| Formula | Space group | System | Functional | Shear modulus [GPa] | Young's modulus [GPa] | observed |
|---|---|---|---|---|---|---|
| green phase BaY2CuO5 | - | - | r²SCAN | 71 | 180 | Young's modulus 213 GPa |
| CuMnO2(OH)2 | Pm | - | r2SCAN+rVV10 | 70 | 178 | - |
| ScHf2NbCu2 | P4/mmm | - | r²SCAN | 40 | 109 | - |
| EuNi2Ge2 | I4/mmm | - | r²SCAN | 45 | 117 | - |
| Mn2FeGeO7(OH) | Pm | - | r²SCAN | 129 | 322 | - |
| spinel Sn3N4 | - | - | PBE | 94 | 236 | shear modulus 64 GPa (γ, spinel, nanoindentation) |
| Tc3Ru | P63/mmc | - | r²SCAN | 169 | 431 | - |
| CaIr4Zn2As2 | I4/mmm | - | r²SCAN | 70.3 | 183 | - |
| BaCaAu2Ge2 | P-3m1 | spin-unpolarized | r²SCAN | 34.3 | 86.8 | - |
| Ag2HgO2 | C2/m | - | r2SCAN+rVV10 | 7 | 21 | - |
| Eu3Ta2O3N4 | I4/mmm | - | PBE | 84 | 215 | - |
| CuIrS3 | Pmma | - | r²SCAN | 47 | 123 | - |